Simulation summary

| compound | symmetry | theory | remark | result |
|---|---|---|---|---|
| C15 Co2Nb | - | r²SCAN-L | - | conventional cell volume 300.2 Å³; number of atoms in the cell 24 |
| AlBe2CN | P6_3/mmc | DFT (r2SCAN) | - | volume of the unit cell (10 atoms) 81.10 Å³ |
| Zn4MgY3 | P4/mmm | r²SCAN+rVV10 | - | cell volume V (8 atoms) 168.3 Å³ |
| Ti5LuHfSc | Amm2 | MACE-MPA-0 (machine-learned potential) | - | cell volume V (16 atoms) 314.7 Å³ |
| PtIrW2 | Pmm2 | TPSS | - | unit cell volume 60.01 Å³; number of atoms in the cell 4; volume per atom 15.00 Å³ |
| Ca4Mn3Zn | Pmm2 | MACE-MPA-0 (machine-learned potential) | - | cell volume V (Z = 1) 208.1 Å³ |
| Lu2Cu5Zn2S8 | Pm | DFT (PBEsol) | - | unit cell volume 305.3 Å³; number of atoms in the cell 17 |
| orthorhombic VCaO3 | Pnma | MACE-MPA-0 (machine-learned potential) | - | cell volume V (Z = 4) 226.6 Å³ |
| half-Heusler BiPtY | - | revPBE | - | cell volume 311.2 Å³; number of atoms in the cell 12 |
| CdCN2 | R-3m | r²SCAN+rVV10 | - | cell volume (hexagonal axes, 12 atoms) 156.5 Å³; volume per atom 13.04 Å³ |
| CoFeCrSi | F-43m | r²SCAN-L | doubtful | unit cell volume 178.3 Å³; number of formula units Z 4 |
| CoNb4Si | P4/mcc | DFT (r2SCAN) | - | cell volume V 191.2 Å³; number of atoms in the cell 12; volume per atom 15.93 Å³ |
| In7SnO12 | R-3 | DFT (r2SCAN) | - | unit-cell volume (hexagonal axes) 798.0 Å³; number of formula units Z 3 |
| BaMg30B42 | P31m | DFT (r2SCAN) | - | conventional cell volume 889.1 Å³; number of formula units Z 1 |
| AgPd3Hf2 | P4mm | HSEsol | - | cell volume (6 atoms) 100.8 Å³; volume per atom 16.80 Å³ |
| Cd3BeTe3S | Cm | PET-OMat-S (machine-learned potential) | - | volume of the unit cell (Z = 2) 474.1 Å³ |
| FeMo2B2 | P4/mbm | DFT (r2SCAN) | - | conventional cell volume 105.2 Å³; number of formula units Z 2 |
| Sc2Ba3O7 | I4/mmm | LAK | - | volume of the unit cell (24 atoms) 389.7 Å³ |
| Sb2Se3 | Pnma | PET-OMat-S+D3(BJ) (machine-learned potential) | - | volume of the conventional unit cell (20 atoms) 527.9 Å³; volume per atom 26.39 Å³ |
| Cu5Ag2 | I4/mmm | DFT (r2SCAN) | - | cell volume 183.9 Å³; number of atoms in the cell 14 |
| Ca3Mg2In3 | Immm | DFT (PBEsol) | - | volume of the unit cell 410.7 Å³; number of atoms in the cell 16 |
| Bi2Te3 | Pnma | rVV10 | - | conventional cell volume (Z = 4) 727.0 Å³; volume per atom 36.35 Å³ |
| Bi2Ca5I4 | P2/m | r²SCAN+rVV10 | - | unit cell volume 409.0 Å³; number of formula units Z 1 |
| Li2SiS3 | Cmc21 | PET-OMAD-S (machine-learned potential) | - | unit cell volume (24 atoms) 461.1 Å³ |
| Hf2MnSrS6 | C2/m | DFT (r2SCAN) | - | unit-cell volume (20 atoms) 497.8 Å³ |
| K2TaSCl5 | I4mm | DFT (r2SCAN) | - | conventional cell volume (18 atoms) 490.8 Å³ |
| ZnCu2O4 | Fd-3m | DFT (PBEsol) | doubtful: the run may have ended in a false, metastable or unconverged electronic or spin state | cell volume V (56 atoms) 566.0 Å³; volume per atom 10.11 Å³ |
| AlCd3Pt4 | I4/mmm | hybrid DFT (HSE06) | - | unit cell volume 261.9 Å³; number of atoms in the cell 16 |
| PdLa2As2 | P6_3/mmc | DFT (PBEsol) | - | volume of the conventional unit cell 244.9 Å³; number of atoms in the cell 10; volume per atom 24.49 Å³ |
| RhMo | P2/m | DFT (PBEsol) | - | unit cell volume 85.47 Å³; number of atoms in the cell 6 |
| PKU-5 (Al4B6O15) | - | r²SCAN+rVV10 | - | volume of the conventional unit cell (hexagonal axes) 726.0 Å³; number of atoms in the cell 75; volume per atom 9.680 Å³ |
| Mg6SnS8 | Fm-3m | DFT (r2SCAN) | - | unit cell volume 1138 Å³; number of formula units Z 4 |